Calculated properties

formula; theory; remark; result
R-3m PtCoO2(0001) on I4/mmm In(001), fit 4; r2SCAN+rVV10; -; "W_sep 4.24 J/m²; shortest interatomic distance across the interface 2.57 Å; Φ(PtCoO₂) − Φ(In) 1.35 eV"
Pnma Pd3B(001) on Fm-3m TiN(100); r2SCAN+rVV10; -; "W_sep 2.11 J/m²; shortest interatomic distance across the interface 1.45 Å; Φ(Pd₃B) − Φ(TiN) 2.16 eV"
cubic Pb(100)/monoclinic As₂Te₃(201) interface; r2SCAN+rVV10; this method failed a lab check: work of separation; W_sep 0.47 J/m²
TiSi₂(111) (Fddd)/cubic TiW(110) [bcc (110)] interface; r2SCAN+rVV10; -; "W_sep 3.79 J/m²; shortest interatomic distance across the interface 2.37 Å; Φ(TiSi₂) − Φ(TiW) -0.03 eV"
hexagonal AuSn(101̄1)/monoclinic V₂O₅(001) interface; r2SCAN+rVV10; this method failed a lab check: work of separation; W_sep 0.807 J/m²
Im-3m Mo(110) on F-43m CdSe(110); r2SCAN+rVV10; this method failed a lab check: work of separation; W_sep 1.94 J/m²
cubic NbN(100)/cubic HfPdSn(100) interface; r2SCAN+rVV10; this method failed a lab check: work of separation; W_sep 1.78 J/m²
cubic BaF₂(111)/monoclinic Bi₂Se₃O₁₀(110) interface; r2SCAN+rVV10; -; "W_sep 0.415 J/m²; shortest interatomic distance across the interface 2.19 Å; dipole-induced potential shift at the interface -0.464 eV"
monoclinic ZrTe₃(001)/cubic BAs(110) interface; r2SCAN+rVV10; this method failed a lab check: work of separation; W_sep 0.211 J/m²
cubic Au(111)/orthorhombic TlAgTe(001) interface; r2SCAN+rVV10; this method failed a lab check: work of separation; W_sep 1.14 J/m²
tetragonal HgCdTe₂(100) [zincblende (110)]/cubic ZnS(110) interface; r2SCAN+rVV10; -; "W_sep 0.274 J/m²; shortest interatomic distance across the interface 2.65 Å; dipole-induced potential shift at the interface -0.413 eV"
P-62m Pd2Si(0001) on Fm-3m CeO2(111); r2SCAN+rVV10; this method failed a lab check: work of separation; W_sep 1.69 J/m²
hexagonal Ti₂AlC(0001)/cubic C(100) interface, lattice match 2; r2SCAN+rVV10; this method failed a lab check: work of separation; W_sep 5.92 J/m²
orthorhombic RbO(011)/cubic Mg₂Ge(110) interface; r2SCAN+rVV10; -; "W_sep 0.31 J/m²; shortest interatomic distance across the interface 3.53 Å; dipole-induced potential shift at the interface -1.78 eV"
hexagonal NbN(101̄1)/orthorhombic Ga(100) interface; r2SCAN+rVV10; -; "W_sep 2.84 J/m²; shortest interatomic distance across the interface 2.72 Å; Φ(NbN) − Φ(Ga) -0.83 eV"
trigonal GeO₂(101̄0)/cubic ZnGa₂O₄(111) interface; r2SCAN+rVV10; -; "W_sep 2.34 J/m²; shortest interatomic distance across the interface 1.76 Å"
hexagonal BaAg₅(0001)/monoclinic ScAl₃N₄(010) [wurtzite (11-20)] interface; r2SCAN+rVV10; this method failed a lab check: work of separation; W_sep 1.11 J/m²
cubic ErAs(100)/tetragonal Ni₃P(110) interface; r2SCAN+rVV10; -; "W_sep 1.98 J/m²; shortest interatomic distance across the interface 2.32 Å; Φ(ErAs) − Φ(Ni₃P) -0.80 eV"
orthorhombic SrSn(010)/tetragonal Fe₂B(101) interface; r2SCAN+rVV10; -; "W_sep 1.43 J/m²; shortest interatomic distance across the interface 2.51 Å; Φ(SrSn) − Φ(Fe₂B) -2.14 eV"
cubic PbTiO₃(110)/orthorhombic Ca₃SiO(100) interface; r2SCAN+rVV10; -; "W_sep 1.82 J/m²; shortest interatomic distance across the interface 2.28 Å; dipole-induced potential shift at the interface 1.12 eV"
orthorhombic TiSi(210)/cubic SnTe(100) interface; r2SCAN+rVV10; this method failed a lab check: work of separation; W_sep 0.96 J/m²
orthorhombic AlGaN₂(010) [wurtzite (10-10)]/trigonal CaZn₂P₂(101̄1) interface; r2SCAN+rVV10; -; "W_sep 1.17 J/m²; shortest interatomic distance across the interface 1.96 Å; dipole-induced potential shift at the interface 0.540 eV"
Fd-3m SrPd2(100) on P-43m Cu3NbSe4(100); r2SCAN+rVV10; this method failed a lab check: work of separation; W_sep 1.45 J/m²
cubic RuAl(110)/rhombohedral MgPdF₆(011̄2) interface; r2SCAN+rVV10; this method failed a lab check: work of separation; W_sep 3.27 J/m²